compound & symmetry & case & method & result & experiment \\
\hline
Cu2RhO2(SeO4) & C2/c & - & r²SCAN & energy above hull 135 meV/atom; cohesive energy 3.98 eV/atom; states at Fermi level 0.45 per eV per atom; unenhanced Sommerfeld coefficient 10.6 mJ/(mol K²); density 6.07 g/cm³ & - \\
6H-Ba$_3$NiRu$_2$O$_9$ & - & - & r2SCAN+U & isochoric heat capacity (50 K) 63 J/(mol K); isochoric heat capacity (100 K) 150 J/(mol K); isochoric heat capacity (200 K) 253 J/(mol K); isochoric heat capacity (298 K) 304 J/(mol K); isochoric heat capacity (600 K) 352 J/(mol K); isochoric heat capacity (1000 K) 366 J/(mol K) & - \\
trigonal PdRu$_6$Sn$_4$ & P3m1, #156 & at 9 gigapascals & PBEsol+DMFT & electronic heat capacity coefficient γ 38.40 mJ/(mol K²) & - \\
Sc4Rh2InGa & R-3m & - & r²SCAN & energy above hull 102 meV/atom; cohesive energy 4.78 eV/atom; states at Fermi level 0.53 per eV per atom; unenhanced Sommerfeld coefficient 9.92 mJ/(mol K²); density 6.40 g/cm³ & - \\
La2Ru2Zn & Immm & - & PBEsol+DMFT & electronic heat capacity coefficient γ 11.565 mJ/(mol K²) & - \\
orthorhombic Y$_2$PdSi & Amm2, #38 & - & r²SCAN & energy above hull 13 meV/atom; cohesive energy 5.15 eV/atom; states at Fermi level 0.45 per eV per atom; unenhanced Sommerfeld coefficient 4.20 mJ/(mol K²); density 5.75 g/cm³ & - \\
rhombohedral V$_2$WMo$_2$ & R$\bar{3}$m, #166 & - & r²SCAN & energy above hull 6 meV/atom; cohesive energy 5.83 eV/atom; states at Fermi level 0.53 per eV per atom; unenhanced Sommerfeld coefficient 6.30 mJ/(mol K²); density 10.82 g/cm³; formation energy with spin-orbit coupling -0.111 eV/atom & - \\
cubic AgRh$_2$S$_4$ & Fd$\bar{3}$m, #227 & - & r²SCAN & energy above hull 17 meV/atom; cohesive energy 4.15 eV/atom; states at Fermi level 0.87 per eV per atom; unenhanced Sommerfeld coefficient 14.35 mJ/(mol K²); density 5.72 g/cm³ & - \\
tetragonal Zr$_4$GaCo & I422, #97 & - & PBEsol+DMFT & electronic heat capacity coefficient γ 13.914 mJ/(mol K²) & - \\
rock-salt silver(I) bromide (AgBr) & Fm$\bar{3}$m, #225 & - & r²SCAN & isochoric heat capacity (50 K) 34.0 J/(mol K); isochoric heat capacity (100 K) 44.8 J/(mol K); isochoric heat capacity (200 K) 48.4 J/(mol K); isochoric heat capacity (298 K) 49.2 J/(mol K); isochoric heat capacity (600 K) 49.8 J/(mol K); isochoric heat capacity (1000 K) 49.8 J/(mol K) & heat capacity = 52.38 J/(mol K) (cubic) \\
triclinic Tm$_2$Mo$_2$O$_7$ & P1, #1 & - & r2SCAN+U, quasi-harmonic to first order, at constant pressure, with the electrons' part, if any & heat capacity at constant pressure at 300 K by r2SCAN+U 214 J/(mol K) & - \\
trigonal ZrGe$_2$O$_6$ & P$\bar{3}$1m, #162 & - & PBEsol & lowest optical phonon at the zone centre (negative if imaginary) 173.3 cm⁻¹; mean electronic relative permittivity 4.675; mean linear thermal expansion coefficient at 300 K 4.762 10⁻⁶/K; mean Grüneisen parameter at 300 K 1.103; heat capacity at constant pressure at 300 K 164.43 J/(mol K); entropy at 298.15 K 140.58 J/(mol K) & - \\
tetragonal CaPd$_3$B & P4mm, #99 & - & PBEsol+DMFT & electronic heat capacity coefficient γ 4.200 mJ/(mol K²) & - \\
tetragonal LaZn$_6$Ga$_2$ & P4/mmm, #123 & - & r²SCAN & energy above hull 63 meV/atom; cohesive energy 2.34 eV/atom; states at Fermi level 0.24 per eV per atom; unenhanced Sommerfeld coefficient 5.13 mJ/(mol K²); density 7.22 g/cm³ & - \\
cubic Mn$_2$ZrAl & Fm$\bar{3}$m, #225 & - & r²SCAN & energy above hull 114 meV/atom; cohesive energy 4.14 eV/atom; states at Fermi level 0.76 per eV per atom; unenhanced Sommerfeld coefficient 7.20 mJ/(mol K²); density 5.87 g/cm³ & - \\
hexagonal gallia (Ga$_2$O$_3$) & P6$_3$/mmc, #194 & - & r²SCAN & isochoric heat capacity (50 K) 11.0 J/(mol K); isochoric heat capacity (100 K) 35.5 J/(mol K); isochoric heat capacity (200 K) 72.5 J/(mol K); isochoric heat capacity (298 K) 93.0 J/(mol K); isochoric heat capacity (600 K) 114.5 J/(mol K); isochoric heat capacity (1000 K) 121.0 J/(mol K) & Ga2O3 (rhombic): heat capacity = 92.1 J/(mol K) (298 K) \\